Task: estimate the DFT-r2SCAN result for ordered In₀.₂₅Ga₀.₇₅N [Pm, no. 6].
Answer: unit cell volume (8 atoms) 98.86 Å³

Q: What does r2SCAN+SOC give for TiMo [C2/m, no. 12]?
A: The unit-cell volume (Z = 6) is 191.3 Å³.

Task: estimate the DFT-PBEsol result for BeZn₃S₄ [I-42m, no. 121].
Answer: volume of the conventional unit cell (Z = 2) 284.4 Å³ and volume per atom 17.77 Å³

Task: estimate the DFT-PBEsol result for SrV2P4O14 [P-1].
Answer: cell volume V (21 atoms) 256.5 Å³ and volume per atom 12.21 Å³

Q: What does PET-OMat-S (machine-learned potential) give for Al₃BN₃P [P3m1, no. 156]?
A: The cell volume V is 88.92 Å³, the number of atoms in the cell is 8 and the volume per atom is 11.11 Å³.

Task: estimate the BEEF-vdW result for Ta4Nb [P-1].
Answer: cell volume V 91.72 Å³ and number of formula units Z 1

Q: What does DFT-r2SCAN give for SrPd₄Si₄ [I4/m, no. 87]?
A: The volume of the unit cell (Z = 2) is 320.6 Å³.

Q: What does PBE+U give for SrPr₂Mn₃O₉ [C2/c, no. 15]?
A: The cell volume (Z = 4) is 720.6 Å³.

Q: What does DFT-PBEsol give for CrCdO₂ [R-3m, no. 166]?
A: The cell volume V (hexagonal axes, 12 atoms) is 151.5 Å³.

Task: estimate the r2SCAN+rVV10 result for Cs2TiBr6 [Fm-3m].
Answer: unit cell volume (Z = 4) 1197 Å³

Q: What does PET-OMat-S (machine-learned potential) give for L12 AlCo₃?
A: The conventional cell volume is 45.58 Å³, the number of atoms in the cell is 4 and the volume per atom is 11.39 Å³.

Task: estimate the r2SCAN+rVV10 result for PbS [P63/mmc].
Answer: unit cell volume 106.1 Å³, number of atoms in the cell 4 and volume per atom 26.53 Å³

Q: What does DFT-r2SCAN give for In₂Ti₂O₇ [C2/m, no. 12]?
A: The unit cell volume (Z = 2) is 301.2 Å³ and the volume per atom is 13.69 Å³.

Task: estimate the DFT-r2SCAN result for CaSO₃ [R-3, no. 148].
Answer: volume of the conventional unit cell (hexagonal axes) 1359 Å³, number of formula units Z 18 and volume per atom 15.10 Å³

Q: What does DFT-PBEsol give for MgCd₂ZnO₄ [Cm, no. 8]?
A: The unit cell volume is 221.9 Å³ and the number of formula units Z is 2.

Task: estimate the TM result for In₃Ga₂Al₂As₇ [I-4m2, no. 119] (remark: doubtful: the cell isn't fully relaxed).
Answer: unit-cell volume 694.4 Å³ and number of formula units Z 2

Task: estimate the rev-vdW-DF2 result for BP [Fmm2, no. 42].
Answer: unit cell volume (Z = 4) 130.5 Å³ and volume per atom 16.32 Å³

Q: What does DFT-r2SCAN give for CoSi2 [C2/m]?
A: The cell volume V is 149.1 Å³ and the number of formula units Z is 4.

Q: What does DFT-HSE06 give for K2CuP [Cmcm]?
A: The cell volume is 426.1 Å³ and the number of formula units Z is 4.

Q: What does DFT-r2SCAN give for Mn₄FeNi [P4/mmm, no. 123]?
A: The unit cell volume (Z = 1) is 77.04 Å³.

Task: estimate the DFT-PBEsol result for K2Sn2O3 [Cm].
Answer: unit-cell volume 296.1 Å³ and number of atoms in the cell 14

Task: estimate the r2SCAN+rVV10 result for BaSnS₂ [P2₁/c, no. 14].
Answer: volume of the unit cell (16 atoms) 460.8 Å³ and volume per atom 28.80 Å³

Task: estimate the WC result for Mg2Si [Fm-3m].
Answer: cell volume 253.6 Å³, number of atoms in the cell 12 and volume per atom 21.14 Å³

Q: What does DFT-r2SCAN give for Y₃PbC [Pm-3m, no. 221]?
A: The unit cell volume (5 atoms) is 118.2 Å³.

Task: estimate the DFT-HSE06 result for MgZrPt₂ [Cmcm, no. 63].
Answer: volume of the conventional unit cell (16 atoms) 284.2 Å³ and volume per atom 17.76 Å³

Task: estimate the DFT-r2SCAN result for Sr₃V₂WO₉ [P4/mmm, no. 123].
Answer: cell volume V 178.7 Å³, number of atoms in the cell 15 and volume per atom 11.91 Å³

Q: What does DFT-r2SCAN give for PtCu4Au4 [I4/mmm]?
A: The volume of the conventional unit cell is 265.0 Å³, the number of formula units Z is 2 and the volume per atom is 14.72 Å³.

Task: estimate the r2SCAN+rVV10 result for BSeF [R3m, no. 160].
Answer: conventional cell volume (hexagonal axes, 9 atoms) 142.7 Å³

Q: What does DFT-r2SCAN give for LaAgAl₆ [P4/mmm, no. 123]?
A: The unit cell volume is 162.8 Å³, the number of formula units Z is 1 and the volume per atom is 20.35 Å³.

Task: estimate the DFT-r2SCAN result for Li₂SnF₆ [R3, no. 146].
Answer: cell volume (hexagonal axes, Z = 3) 314.3 Å³ and volume per atom 11.64 Å³

Task: estimate the DFT-r2SCAN result for AgCuSn₂ [P3m1, no. 156].
Answer: unit cell volume 83.22 Å³, number of formula units Z 1 and volume per atom 20.81 Å³

Task: estimate the DFT-r2SCAN result for Hf3Ni3Bi4 [I-43d].
Answer: cell volume V (Z = 4) 796.4 Å³